formula  space group  functional  result
InScO3  R3c  r²SCAN+D3(BJ)  unit cell volume (hexagonal axes, Z = 6) 363.7 Å³; volume per atom 12.12 Å³
Sc2Te2Se  C2/c  r²SCAN+rVV10  conventional cell volume (40 atoms) 1111 Å³
V4Fe3Co3Al2  I4/mmm  MACE-MPA-0 (machine-learned potential)  unit-cell volume 283.1 Å³; number of atoms in the cell 24
In2AlNAs2  P3m1  DFT-PBEsol  cell volume 131.3 Å³; number of atoms in the cell 6